{"compound": "FeNiAs₄", "space_group": "P2/m", "method": "DFT-r2SCAN", "second-order elastic constant C46 [GPa]": 1.3}
{"compound": "Y₄PtAg", "space_group": "F4̄3m", "method": "DFT-r2SCAN", "incompressibility [GPa]": 64}
{"compound": "KMo₃Se₃", "space_group": "P6₃/m", "method": "DFT-r2SCAN", "real relative permittivity (n² − k²) at 633 nm": 15, "imaginary permittivity ε″ at 633 nm": 2.7}
{"compound": "PtTeSe on ZrSeS", "method": "r²SCAN+rVV10", "E_bind [meV Å⁻²]": 14.1, "interlayer distance [angstrom]": 3.33, "interface dipole barrier [eV]": -0.0220}